| Crystal | Space group | Method | Result |
|---|---|---|---|
| zinc blende CdTe | - | revPBE+D3 | volume of the unit cell (Z = 4) 273.0 Å³ |
| Hg3SeTe2 | I-4m2 | Stillinger-Weber (force field) | volume of the unit cell (12 atoms) 381.3 Å³ |
| PrAs | Fm-3m | SCAN | volume of the unit cell 224.6 Å³; number of atoms in the cell 8 |
| NaMgN | P4/nmm | rev-vdW-DF2 | volume of the unit cell (6 atoms) 82.86 Å³; volume per atom 13.81 Å³ |